Computed values

HgTe (space group F-43m), temperature: 300 by Boltzmann equation in the hybrid HSE06 (remark: without scattering by electrons) → mean lattice thermal conductivity in HSE06 at 300 K 2.47 W/(m K), lattice thermal conductivity in its worst direction at 300 K by the Boltzmann equation in HSE06 2.47 W/(m K), ratio of the best direction's lattice thermal conductivity to the worst's at 300 K by the Boltzmann equation in HSE06 1.00 [expt.: thermal conductivity 2.1 W/(m K) (zincblende, polycrystal, 293 K, lattice part)]